DFT results

rhombohedral Cd1 Hg3 Te4 (space group R3m, No. 160)
functional: DFT (PBEsol)
unit cell volume (hexagonal axes): 828.6 Å³
number of formula units Z: 3

cubic Pa3 Si1 (space group Pm-3m, No. 221)
functional: r2SCAN meta-GGA
unit cell volume (4 atoms): 87.60 Å³
volume per atom: 21.90 Å³

trigonal Al1 N3 P1 Sb3 (space group P3m1, No. 156)
functional: r²SCAN+SOC
unit cell volume (Z = 1): 167.6 Å³

Sr2Mg2Pd2Sn3Ge (space group C2)
functional: r2SCAN meta-GGA
unit cell volume: 480.8 Å³
number of formula units Z: 2
volume per atom: 24.04 Å³

rhombohedral C3 Ge1 Pb3 Sn1 (space group R3m, No. 160)
functional: r2SCAN meta-GGA
unit cell volume (hexagonal axes, 24 atoms): 513.2 Å³

cubic Al1 Mn1 Pt2 (space group Fm-3m, No. 225)
functional: r2SCAN meta-GGA
unit cell volume: 234.6 Å³
number of atoms in the cell: 16

Sc2Si (space group I4/mcm)
functional: MS0
unit cell volume (12 atoms): 247.9 Å³

orthorhombic Cl1 Cs1 I5 Rb1 Sn1 (space group Imm2, No. 44)
functional: PET-MAD-S 1.6 (machine-learned potential)
unit cell volume: 764.5 Å³
number of formula units Z: 2
volume per atom: 42.47 Å³

trigonal C4 Hf2 Sc3 Ti1 (space group P-3m1, No. 164)
functional: r2SCAN meta-GGA
unit cell volume: 298.0 Å³
number of atoms in the cell: 20

monoclinic Re1 S4 W1 (space group Pm, No. 6)
functional: PBE+D3(BJ)
unit cell volume (6 atoms): 102.9 Å³

zinc-blende AlAs (space group F-43m)
functional: DFT-LDA
unit cell volume (Z = 4): 179.1 Å³

orthorhombic Ba1 Na3 P3 Sr2 (space group Amm2, No. 38)
functional: r²SCAN+SOC
unit cell volume (Z = 2): 474.9 Å³
volume per atom: 26.39 Å³

cubic Pb1 Se4 Sn3 (space group Pm-3m, No. 221)
functional: DFT (PBE)
unit cell volume (Z = 1): 227.6 Å³

hexagonal P1 W1 (space group P-6m2, No. 187)
functional: SevenNet-l3i5 (machine-learned potential)
unit cell volume (2 atoms): 28.93 Å³

rhombohedral Br1 H1 O1 Th1 (space group R-3m, No. 166)
functional: r²SCAN+D4
unit cell volume (hexagonal axes): 434.5 Å³
number of atoms in the cell: 24
volume per atom: 18.10 Å³

rhombohedral La2 P1 Sr1 (space group R3m, No. 160)
functional: DFT (PBEsol)
unit cell volume (hexagonal axes, 12 atoms): 450.1 Å³

orthorhombic O3 Ru1 Yb1 (space group Pnma, No. 62)
functional: DFT (PBEsol)
unit cell volume: 220.9 Å³
number of formula units Z: 4

GaAl4N2P3 (space group Cm)
functional: MACE-MPA-0 (machine-learned potential)
unit cell volume: 333.0 Å³
number of atoms in the cell: 20

Ag3Sn (space group Pmmn)
functional: DFT (PBE)
unit cell volume: 155.0 Å³
number of atoms in the cell: 8

Hf6Ag5Au (space group Cmm2)
functional: HSE06 hybrid DFT
unit cell volume: 469.3 Å³
number of formula units Z: 2

orthorhombic Ge1 S2 Sc3 (space group Immm, No. 71)
functional: r2SCAN meta-GGA
unit cell volume: 226.2 Å³
number of atoms in the cell: 12

monoclinic Ca3 I2 Mg1 N1 P1 (space group Pm, No. 6)
functional: r2SCAN meta-GGA
unit cell volume (8 atoms): 201.0 Å³
volume per atom: 25.12 Å³

rhombohedral P3 Sn1 (space group R-3m, No. 166)
functional: DFT (PBEsol)
unit cell volume (hexagonal axes): 483.5 Å³
number of formula units Z: 6
volume per atom: 20.15 Å³

monoclinic Ge3 S2 Se2 Sn1 (space group Pm, No. 6)
functional: rVV10
unit cell volume (8 atoms): 196.0 Å³